Computed values

(100) Co₃W surface (Pmmn), 4.0-Å-thick slab
functional: PBEsol+DMFT
coefficient of the T-linear term in the electronic heat capacity: 35.396 mJ/(mol K²)

Fe₂SrBaC₆ (Fm3̄m), constrained to the BaSrFe₂O₆ lattice
functional: PBEsol+DMFT
coefficient of the T-linear term in the electronic heat capacity: 41.78 mJ/(mol K²)

Ni2GaP, (010) film, about 8 Å thick (on the ordered crystal's own axes)
functional: PBEsol+DMFT
coefficient of the T-linear term in the electronic heat capacity: 6.996 mJ/(mol K²)

Ti3Co2Cu (P4/mmm)
functional: PBEsol+DMFT
coefficient of the T-linear term in the electronic heat capacity: 22.230 mJ/(mol K²)

(110) AlCoIrMg surface (F4̄3m), 16.8-Å-thick slab
functional: PBEsol+DMFT
coefficient of the T-linear term in the electronic heat capacity: 16.644 mJ/(mol K²)

(112̄0) Ni₃Ba surface (R3̄m), 4.1-Å-thick slab
functional: PBEsol+DMFT
coefficient of the T-linear term in the electronic heat capacity: 168.68 mJ/(mol K²)

Ir₉CrSc₂ (P4/mmm)
functional: PBEsol+DMFT
coefficient of the T-linear term in the electronic heat capacity: 28.72 mJ/(mol K²)

TiGaSi (Cmcm), -0.8% uniaxial strain along [010]
functional: PBEsol+DMFT
coefficient of the T-linear term in the electronic heat capacity: 4.215 mJ/(mol K²)